DFT results

When FePt3Co12 (#123) is calculated with GGA-PBEsol, the unit cell volume (Z = 1) is 182.9 Å³.
We ran GGA-PBE on rutile-type osmium dioxide and found that its cell volume is 64.97 Å³ and its number of atoms in the cell is 6.
We ran PET-OMat-S (machine-learned potential) on Fe2Co5Ni5 (#12) and found that its volume of the unit cell is 262.9 Å³, its number of formula units Z is 2 and its volume per atom is 10.95 Å³.
When In3SbS3 (#8) is calculated with r²SCAN, the unit-cell volume is 436.0 Å³ and the number of atoms in the cell is 14.